r²SCAN run on LaAg6Zn6 (space group Immm, no. 71) finished: dNN(Zn–Zn) = 2.56 Å, Ag–Zn nearest-neighbor distance = 2.69 Å, dNN(Ag–Ag) = 2.75 Å, La–Ag nearest-neighbor distance = 3.22 Å
r²SCAN run on ZrZnIn (space group C2/m) finished: dNN(Zn–Zn) = 2.41 Å, Zn–In nearest-neighbor distance = 2.62 Å, Zr–Zn nearest-neighbor distance = 2.86 Å
r²SCAN run on GaIrO4 (space group I41md, no. 109) finished: Ir–O nearest-neighbor distance = 1.93 Å, Ga–O nearest-neighbor distance = 1.94 Å
r²SCAN+U run on RbTl2PuCl6 (space group P21/c, no. 14) finished: Pu–Cl nearest-neighbor distance = 2.73 Å, Tl–Cl nearest-neighbor distance = 3.13 Å, Rb–Cl nearest-neighbor distance = 3.22 Å
r²SCAN run on BaTiPt (space group P4/nmm, no. 129) finished: Ti–Pt nearest-neighbor distance = 2.57 Å, Ba–Ti nearest-neighbor distance = 3.54 Å
r²SCAN run on Zn5In (space group P4/mmm, no. 123) finished: dNN(Zn–Zn) = 2.68 Å, dNN(In–In) = 2.88 Å
r²SCAN run on LaZn2AlSi (space group Imm2, no. 44) finished: Zn–Si nearest-neighbor distance = 2.43 Å, Zn–Al nearest-neighbor distance = 2.53 Å, dNN(Zn–Zn) = 2.53 Å, La–Si nearest-neighbor distance = 3.20 Å
r²SCAN+U run on Sr4Cu2WMoO12 (space group P4/m, no. 83) finished: Mo–O nearest-neighbor distance = 1.91 Å, W–O nearest-neighbor distance = 1.92 Å, Cu–O nearest-neighbor distance = 1.97 Å, Sr–O nearest-neighbor distance = 2.63 Å
r²SCAN+rVV10 run on C12H22CdCl2N4S2 (space group P-1) finished: N–H nearest-neighbor distance = 1.03 Å, H–C nearest-neighbor distance = 1.09 Å, N–C nearest-neighbor distance = 1.18 Å, C–S nearest-neighbor distance = 1.63 Å, H–Cl nearest-neighbor distance = 2.08 Å, N–Cd nearest-neighbor distance = 2.33 Å
r²SCAN+rVV10 run on KPCl6 (space group F-43m, no. 216) finished: P–Cl nearest-neighbor distance = 2.16 Å, K–Cl nearest-neighbor distance = 3.35 Å
r²SCAN run on Gd3BS6 (space group Cmc21, no. 36) finished: B–S nearest-neighbor distance = 1.95 Å, Gd–S nearest-neighbor distance = 2.67 Å
r²SCAN run on BaIn7 (space group P4/mmm, no. 123) finished: dNN(In–In) = 2.82 Å, Ba–In nearest-neighbor distance = 3.83 Å
r²SCAN+rVV10 run on Fr2RbSbBr6 (space group Fm-3m, no. 225) finished: Sb–Br nearest-neighbor distance = 2.78 Å, Rb–Br nearest-neighbor distance = 3.17 Å, Fr–Br nearest-neighbor distance = 4.21 Å
r²SCAN run on HfNiGa2 (space group Cmcm, no. 63) finished: Ni–Ga nearest-neighbor distance = 2.42 Å, Hf–Ni nearest-neighbor distance = 2.68 Å
r²SCAN run on La2TiPd9 (space group P4/mmm, no. 123) finished: dNN(Pd–Pd) = 2.72 Å, Ti–Pd nearest-neighbor distance = 2.72 Å, La–Pd nearest-neighbor distance = 2.91 Å
r²SCAN+rVV10 run on Ba3GeI2 (space group Fddd, no. 70) finished: Ba–Ge nearest-neighbor distance = 3.25 Å, Ba–I nearest-neighbor distance = 3.54 Å
r²SCAN run on Fe4CoGa (space group P4/mmm, no. 123) finished: Fe–Co nearest-neighbor distance = 2.49 Å, dNN(Fe–Fe) = 2.49 Å, Fe–Ga nearest-neighbor distance = 2.51 Å
r²SCAN+rVV10 run on RbVOBr4 (space group C2, no. 5) finished: V–O nearest-neighbor distance = 1.57 Å, V–Br nearest-neighbor distance = 2.42 Å, Rb–Br nearest-neighbor distance = 3.41 Å
r²SCAN run on CoNi15 (space group P4/mmm) finished: Co–Ni nearest-neighbor distance = 2.46 Å, dNN(Ni–Ni) = 2.46 Å
r²SCAN+rVV10 run on K6Na3GaP4 (space group P63/mmc, no. 194) finished: Ga–P nearest-neighbor distance = 2.32 Å, Na–P nearest-neighbor distance = 3.06 Å, K–Na nearest-neighbor distance = 3.23 Å
r²SCAN run on ZrNi2Ga3 (space group P6/mmm, no. 191) finished: Ni–Ga nearest-neighbor distance = 2.44 Å, Zr–Ni nearest-neighbor distance = 2.91 Å
r²SCAN run on ZnIn5 (space group C2/m, no. 12) finished: Zn–In nearest-neighbor distance = 2.96 Å, dNN(In–In) = 3.23 Å
r²SCAN run on K3ThPa2O9 (space group P-3m1, no. 164) finished: Pa–O nearest-neighbor distance = 2.13 Å, Th–O nearest-neighbor distance = 2.28 Å, K–O nearest-neighbor distance = 3.09 Å
r²SCAN+rVV10 run on LaAsTe (space group Pnma, no. 62) finished: dNN(As–As) = 2.63 Å, La–As nearest-neighbor distance = 3.13 Å, La–Te nearest-neighbor distance = 3.24 Å